Task: estimate the PET-OMat-S (machine-learned potential) result for C2 Nb1 V1 [No. 123].
Answer: cell volume V (Z = 1) 41.49 Å³ and volume per atom 10.37 Å³

Task: estimate the r²SCAN+U result for Mo1 O6 W1 [No. 2].
Answer: cell volume V 427.2 Å³ and number of formula units Z 4

Q: What does GGA-PBEsol give for Sc2Hf2Cu3Ag [I4mm]?
A: The cell volume V (Z = 2) is 275.1 Å³.

Q: What does r²SCAN+rVV10 give for Ag1 Al1 Cl4 [No. 31]?
A: The cell volume V is 297.8 Å³, the number of atoms in the cell is 12 and the volume per atom is 24.82 Å³.

Task: estimate the GGA-PBEsol result for Cl6 Nb1 V1 [No. 139] (remark: not the ground state).
Answer: cell volume V (Z = 2) 432.7 Å³

Task: estimate the r2SCAN meta-GGA result for Ag2 Cu1 Pd1 [No. 216].
Answer: cell volume V 245.1 Å³, number of formula units Z 4 and volume per atom 15.32 Å³

Task: estimate the r2SCAN meta-GGA result for Cs1 P1 S3 [No. 71].
Answer: cell volume V (Z = 4) 631.3 Å³

Task: estimate the r²SCAN+rVV10 result for Ag2 Cl1 F1 [No. 123].
Answer: cell volume V (4 atoms) 70.63 Å³ and volume per atom 17.66 Å³